Simulation summary

Formula; Symmetry; Functional; Remark; Magnetic moment per formula unit [μB]
TaW2; I4/mmm; r2SCAN; -; 0.00
Mo2Ga3B2; Cmmm; r2SCAN+rVV10; -; 0.00
ZnZr3O; Cmcm, orthorhombic; r2SCAN; -; 0.00
CoGa2TeO8; Cmmm; r2SCAN+U; -; 0.00
Fe2NiSi; F-43m; optB88-vdW; -; 4.57
Sc3GdO6; P2_1/c, monoclinic; r2SCAN; the magnetic order is undecided; 7.0
zinc-blende LiBr; -; r2SCAN+rVV10; -; 0.00
Al2IrCr; Fm-3m, cubic; r2SCAN; -; 3.25